First-principles data

Within r²SCAN, Ti<sub>5</sub>Ru<sub>4</sub>Pd (P4/mmm) is found to have a calculated bandgap of 0.0 eV. Within r²SCAN, Sc<sub>3</sub>HfHgB<sub>7</sub> (P-3) is found to have a calculated bandgap of 0.0 eV. Measurements on CdIn2Te4 (I-4) find a band gap of 1.15 eV (indirect). defect stannite cadmium indium telluride was studied in DD-RSH-CAM, where its calculated bandgap equals 1.5 eV. Within HSE06, EuAgTiO<sub>4</sub> (Pbcm) is found to have a calculated bandgap of 3.0 eV. Within HSEsol, B<sub>2</sub>NP (P3m1) is found to have a calculated bandgap of 0.9 eV. Within GW (G0W0 from HSE06), In<sub>5</sub>SnSb<sub>3</sub>Te (P1) is found to have a calculated bandgap of 0.3 eV. Within HSE06, Cu<sub>6</sub>OF<sub>11</sub> (P1) is found to have a calculated bandgap of 2.1 eV. The (001) surface of Ta<sub>2</sub>WMn (Pmma) (8.8 Å slab) was studied in HISS+SOC, where its calculated bandgap equals 0.0 eV. When unstrained CdS (P63mc) is measured, the band gap is 2.42 eV (bulk). Within HSE06, rock-salt cadmium sulfide (Fm-3m) (uniaxial strain ∥ [111]: +1%, transverse dimensions constant) is found to have a calculated bandgap of 0.9 eV. CaCdSn<sub>2</sub>Se<sub>4</sub> (P2/m) was studied in r²SCAN+rVV10, where its calculated bandgap equals 0.0 eV. In the lab, CdGeP2 (I-42d) shows a band gap of 1.72 eV (chalcopyrite, 300 K, direct, undoped). Within DD-r²SCANH, chalcopyrite cadmium germanium phosphide (I-42d) is found to have a calculated bandgap of 1.6 eV. Within HSE06, BaSr<sub>2</sub>CrF<sub>8</sub> (P-1) is found to have a calculated bandgap of 4.7 eV. Within HSE06, Mg<sub>2</sub>Hg<sub>2</sub>ZnSe<sub>5</sub> (Imm2) (using the Mg<sub>2</sub>Cd<sub>2</sub>ZnSe<sub>5</sub> cell parameters) is found to have a calculated bandgap of 1.6 eV. Sc<sub>2</sub>Co<sub>2</sub>Ge<sub>3</sub> (Cmcm) was studied in HSE06, where its calculated bandgap equals 0.0 eV. Within r²SCAN, AcFeCoSi<sub>2</sub> (I-4m2) is found to have a calculated bandgap of 0.0 eV. Within HSE06, La2WN4 (Fddd) is found to have a calculated bandgap of 2.4 eV.